DFT results

Q: What does r2SCAN give for Ca2YNbO6 (space group P21/c)?
A: The vibrational free energy (50 K) is 60 meV/atom, the vibrational free energy (100 K) is 58 meV/atom, the vibrational free energy (200 K) is 49 meV/atom, the vibrational free energy (298 K) is 31 meV/atom, the vibrational free energy (600 K) is -60 meV/atom and the vibrational free energy (1000 K) is -238 meV/atom.

Task: estimate the r2SCAN+U result for ZnFeP2O7 (space group P-1).
Answer: vibrational free energy (50 K) 89 meV/atom, vibrational free energy (100 K) 88 meV/atom, vibrational free energy (200 K) 80 meV/atom, vibrational free energy (298 K) 66 meV/atom, vibrational free energy (600 K) -10 meV/atom and vibrational free energy (1000 K) -162 meV/atom

Task: estimate the r2SCAN result for Heusler LuPd2In (space group Fm-3m).
Answer: vibrational free energy (50 K) 18 meV/atom, vibrational free energy (100 K) 10 meV/atom, vibrational free energy (200 K) -19 meV/atom, vibrational free energy (298 K) -60 meV/atom, vibrational free energy (600 K) -230 meV/atom and vibrational free energy (1000 K) -515 meV/atom

Task: estimate the r2SCAN+U result for pyr-iron(III) fluoride.
Answer: vibrational free energy (50 K) 55 meV/atom, vibrational free energy (100 K) 53 meV/atom, vibrational free energy (200 K) 41 meV/atom, vibrational free energy (298 K) 22 meV/atom, vibrational free energy (600 K) -77 meV/atom and vibrational free energy (1000 K) -264 meV/atom

Task: estimate the r2SCAN result for lithium pyrosilicate (space group P-421m).
Answer: vibrational free energy (50 K) 87 meV/atom, vibrational free energy (100 K) 86 meV/atom, vibrational free energy (200 K) 80 meV/atom, vibrational free energy (298 K) 69 meV/atom, vibrational free energy (600 K) 2 meV/atom and vibrational free energy (1000 K) -139 meV/atom

Task: estimate the r2SCAN+U result for AlMoO3 (space group P21/m).
Answer: vibrational free energy (50 K) 79 meV/atom, vibrational free energy (100 K) 78 meV/atom, vibrational free energy (200 K) 72 meV/atom, vibrational free energy (298 K) 60 meV/atom, vibrational free energy (600 K) -11 meV/atom and vibrational free energy (1000 K) -158 meV/atom

Q: What does r2SCAN give for YNbRh2Bi2 (space group Pmn21)?
A: The vibrational free energy (50 K) is 26 meV/atom, the vibrational free energy (100 K) is 21 meV/atom, the vibrational free energy (200 K) is -1 meV/atom, the vibrational free energy (298 K) is -34 meV/atom, the vibrational free energy (600 K) is -179 meV/atom and the vibrational free energy (1000 K) is -431 meV/atom.

Task: estimate the r2SCAN result for BaTa2F12 (space group P1).
Answer: vibrational free energy (50 K) 52 meV/atom, vibrational free energy (100 K) 47 meV/atom, vibrational free energy (200 K) 30 meV/atom, vibrational free energy (298 K) 5 meV/atom, vibrational free energy (600 K) -112 meV/atom and vibrational free energy (1000 K) -323 meV/atom